rock salt YN in Fm-3m, #225; PBEsol; cell volume 115.0 Å³; number of formula units Z 4
Gd2Au6Zn3 in R-3c, #167; PBE+U; cell volume (hexagonal axes) 1314 Å³; number of atoms in the cell 66